Compound	Symmetry	Theory	Remark	Result
tetragonal ZnCdMg$_{2}$O$_{4}$	P4/mmm	DFT (PBEsol)	-	volume of the unit cell 85.30 Å³; number of atoms in the cell 8; volume per atom 10.66 Å³
hexagonal helium (He)	P6$_{3}$/mmc	r2SCAN+D3(BJ)	doubtful	volume of the unit cell 29.60 Å³; number of atoms in the cell 2
trigonal Hg$_{3}$SSe$_{2}$	P3m1	PET-OMAD-S+D3(BJ) (machine-learned potential)	-	volume of the unit cell 320.9 Å³; number of atoms in the cell 12; volume per atom 26.74 Å³
cubic GaWRu$_{2}$	Fm-3m	DFT (r2SCAN)	-	volume of the unit cell 227.5 Å³; number of atoms in the cell 16